{"formula": "CdIn4As4S", "sg": "No. 160", "case": "carbon incorporated on the arsenic sublattice, 3a site at (0, 0, 0.75)", "xc": "r²SCAN+rVV10 with HSE06 band edges", "(−/0) level relative to the valence band maximum [eV]": 0.04, "(−/0) level's depth below the conduction band minimum [eV]": 0.44}
{"formula": "KBOF2", "sg": "No. 14", "case": "barium incorporated on the potassium sublattice, at (0.35, 0.72, 0.85) on a 4e lattice site", "xc": "r²SCAN with HSE06 band edges", "remark": "further charges may be stable", "(0/+) level relative to the valence band maximum [eV]": 6.61, "(0/+) level's depth below the conduction band minimum [eV]": 1.50}
{"formula": "SrCu2O2", "sg": "I41/amd", "case": "Tm on Sr's site", "xc": "r²SCAN with HSE06 band edges", "remark": "4f levels left out", "(−/+) level relative to the valence band maximum [eV]": 3.04, "(−/+) level's depth below the conduction band minimum [eV]": 0.15}
{"formula": "Cu2SiTe3", "sg": "No. 9", "case": "manganese incorporated on the copper sublattice, 4a site at (0.01, 0.25, 0.5)", "xc": "r²SCAN+rVV10 with HSE06 band edges", "(0/+) level relative to the valence band maximum [eV]": 0.75, "(0/+) level's depth below the conduction band minimum [eV]": 0.12}
{"formula": "cadmium germanium nitride", "sg": "No. 122", "case": "aluminum incorporated on the germanium sublattice", "xc": "r²SCAN with HSE06 band edges", "remark": "further charges may be stable", "(−/0) level relative to the valence band maximum [eV]": 0.40, "(−/0) level's depth below the conduction band minimum [eV]": 1.62}
{"formula": "NaPr(SeO4)2", "sg": "No. 2", "case": "magnesium incorporated on the praseodymium sublattice", "xc": "r²SCAN with HSE06 band edges", "remark": "4f levels left out", "(−/+) level relative to the valence band maximum [eV]": 0.89, "(−/+) level's depth below the conduction band minimum [eV]": 4.89}
{"formula": "Ba5V3O12F", "sg": "P63/m", "case": "F on O's site, site 12i at 0.09 0.35 0.58", "xc": "HSE06", "(0/+) level relative to the valence band maximum [eV]": 3.48, "(0/+) level's depth below the conduction band minimum [eV]": 2.20}
{"formula": "Hf3O3N2", "sg": "No. 63", "case": "chlorine incorporated on the oxygen sublattice, 8f site at (0, 0.04, 0.12)", "xc": "r²SCAN with HSE06 band edges", "(0/+) level relative to the valence band maximum [eV]": 3.61, "(0/+) level's depth below the conduction band minimum [eV]": 0.97, "(−/0) level relative to the valence band maximum [eV]": 3.79}
{"formula": "AgIr(SO4)2", "sg": "No. 12", "case": "antisite iridium on the silver sublattice", "xc": "r²SCAN with HSE06 band edges", "remark": "further charges may be stable", "(+/2+) level relative to the valence band maximum [eV]": 0.28, "(+/2+) level's depth below the conduction band minimum [eV]": 3.35, "(0/+) level relative to the valence band maximum [eV]": 1.70, "(0/+) level's depth below the conduction band minimum [eV]": 1.93}
{"formula": "BiCuS2", "sg": "No. 62", "case": "nitrogen incorporated on the sulfur sublattice, Wyckoff site 4c, atomic coordinates 0.38, 0.25, 0.68", "xc": "HSE06", "(−/0) level relative to the valence band maximum [eV]": 0.23, "(−/0) level's depth below the conduction band minimum [eV]": 1.07}
{"formula": "amorphous O66.67Hf33.33", "case": "oxygen vacancy, ⟨…⟩ over sites", "xc": "r2SCAN", "remark": "the same calculation in HSE06 failed its lab check; a learned potential made the glass", "(−/2+) level relative to the valence band maximum [eV]": 3.73}
{"formula": "BiSiSe3", "sg": "R-3", "case": "Sb on Se's site", "xc": "r²SCAN+rVV10 with HSE06 band edges", "remark": "further charges may be stable", "(−/+) level relative to the valence band maximum [eV]": 0.05, "(−/+) level's depth below the conduction band minimum [eV]": 1.25}